Calculated properties

r²SCAN+U run on rhombohedral BiMgNi2O6 [R3, #146] finished: plasma frequency = 1.90 eV, rms Fermi velocity = 2.77 ×10⁵ m/s, resistivity times mean free path = 40.1 ×10⁻¹⁶ Ω m², lowest plasma frequency = 1.75 eV, highest plasma frequency = 2.17 eV, resistivity times mean free path along best axis = 33.4 ×10⁻¹⁶ Ω m²
r2SCAN run on tetragonal CaNiPdP2 [I-4m2, #119] finished: plasma frequency = 4.81 eV, rms Fermi velocity = 5.80 ×10⁵ m/s, resistivity times mean free path = 12.5 ×10⁻¹⁶ Ω m², lowest plasma frequency = 4.28 eV, highest plasma frequency = 5.72 eV, resistivity times mean free path along best axis = 9.42 ×10⁻¹⁶ Ω m²
r2SCAN run on triclinic FeNi3As2 [P-1, #2] finished: plasma frequency = 2.38 eV, rms Fermi velocity = 2.24 ×10⁵ m/s, resistivity times mean free path = 21.0 ×10⁻¹⁶ Ω m², lowest plasma frequency = 2.12 eV, highest plasma frequency = 2.77 eV, resistivity times mean free path along best axis = 16.3 ×10⁻¹⁶ Ω m²
r2SCAN run on monoclinic Sr2NiIn2 [C2/m, #12] finished: plasma frequency = 3.16 eV, rms Fermi velocity = 4.44 ×10⁵ m/s, resistivity times mean free path = 23.6 ×10⁻¹⁶ Ω m², lowest plasma frequency = 1.75 eV, highest plasma frequency = 4.54 eV, resistivity times mean free path along best axis = 12.2 ×10⁻¹⁶ Ω m²
r2SCAN run on NiPd14Ag [Amm2] finished: plasma frequency = 4.77 eV, rms Fermi velocity = 3.63 ×10⁵ m/s, resistivity times mean free path = 10.1 ×10⁻¹⁶ Ω m², lowest plasma frequency = 3.94 eV, highest plasma frequency = 5.27 eV, resistivity times mean free path along best axis = 8.41 ×10⁻¹⁶ Ω m²
r2SCAN run on Sc6CoAl2 [P-62m] finished: plasma frequency = 2.57 eV, rms Fermi velocity = 3.12 ×10⁵ m/s, resistivity times mean free path = 25.8 ×10⁻¹⁶ Ω m², lowest plasma frequency = 1.59 eV, highest plasma frequency = 3.84 eV, resistivity times mean free path along best axis = 12.5 ×10⁻¹⁶ Ω m²
r2SCAN run on monoclinic Mg2IrGe2 [C2/m, #12] finished: plasma frequency = 4.81 eV, rms Fermi velocity = 7.58 ×10⁵ m/s, resistivity times mean free path = 16.8 ×10⁻¹⁶ Ω m², lowest plasma frequency = 3.54 eV, highest plasma frequency = 5.87 eV, resistivity times mean free path along best axis = 11.8 ×10⁻¹⁶ Ω m²
r²SCAN+U+rVV10 run on trigonal Cs3Cu2CdBr9 [P-3m1, #164] finished: plasma frequency = 1.61 eV, rms Fermi velocity = 3.28 ×10⁵ m/s, resistivity times mean free path = 68.0 ×10⁻¹⁶ Ω m², lowest plasma frequency = 1.45 eV, highest plasma frequency = 1.68 eV, resistivity times mean free path along best axis = 62.3 ×10⁻¹⁶ Ω m²
r2SCAN run on monoclinic Ba6RhPtAg2 [P21/c, #14] finished: plasma frequency = 1.69 eV, rms Fermi velocity = 2.45 ×10⁵ m/s, resistivity times mean free path = 44.6 ×10⁻¹⁶ Ω m², lowest plasma frequency = 1.46 eV, highest plasma frequency = 1.91 eV, resistivity times mean free path along best axis = 34.8 ×10⁻¹⁶ Ω m²
r2SCAN run on monoclinic Y2Ta3Si4 [P21/c, #14] finished: plasma frequency = 2.53 eV, rms Fermi velocity = 3.18 ×10⁵ m/s, resistivity times mean free path = 26.3 ×10⁻¹⁶ Ω m², lowest plasma frequency = 2.25 eV, highest plasma frequency = 2.73 eV, resistivity times mean free path along best axis = 22.7 ×10⁻¹⁶ Ω m²
r2SCAN run on SrPt2InGe [P4/nmm] finished: plasma frequency = 4.99 eV, rms Fermi velocity = 6.32 ×10⁵ m/s, resistivity times mean free path = 13.0 ×10⁻¹⁶ Ω m², lowest plasma frequency = 4.40 eV, highest plasma frequency = 5.26 eV, resistivity times mean free path along best axis = 11.3 ×10⁻¹⁶ Ω m²
r2SCAN run on orthorhombic CoPd2Al2 [Cmmm, #65] finished: plasma frequency = 4.59 eV, rms Fermi velocity = 6.60 ×10⁵ m/s, resistivity times mean free path = 16.6 ×10⁻¹⁶ Ω m², lowest plasma frequency = 3.20 eV, highest plasma frequency = 5.59 eV, resistivity times mean free path along best axis = 10.6 ×10⁻¹⁶ Ω m²